First-principles data

formula & symmetry & theory & result \\
\hline
ordered MgSe0.5Te0.5 & P4/mmm, #123 & LAK & conventional cell volume 96.24 Å³; number of atoms in the cell 4; volume per atom 24.06 Å³ \\
In2Al4N5Sb & P3m1 & LDA & cell volume 167.7 Å³; number of formula units Z 1 \\